Computed values

Formula	Symmetry	System	Method	Remark	Result
CuMo2SbO8	C2/c	-	DFT (r2SCAN)	-	electron Fröhlich parameter αe 1.97; electron polaron binding energy Ep 105 meV; effective longitudinal optical phonon frequency 53 meV
tetragonal Hf2Ni9Sn	P4/mmm	-	DFT (r2SCAN)	-	CIELAB lightness 83; a* value 0.00; CIELAB b* (+ yellow, − blue) 8; chroma in the CIE L*a*b* colour space 8
amorphous Ga0.6Ta0.4O1.9 on 4H-SiC	-	-	DFT (r2SCAN)	a learned potential made the glass	volumetric mass density of the gate dielectric 5.780 g/cm3; electronic contribution to the insulator's dielectric constant 3.450
tetragonal rutile tin dioxide	-	F atom occupying an O lattice site neighboring a vacancy on the Sn sublattice (FO–VSn)	DFT (r2SCAN)	the host may rearrange around F_O–v_Sn(0); F_O–v_Sn can rearrange into a lower defect; the host may rearrange around v_Sn(-1); v_Sn can rearrange into a lower defect	binding energy of the complex for F_{O}^{•} + V_{Sn}′ → (F_{O}–V_{Sn})^{×} (positive = bound) 1.84 eV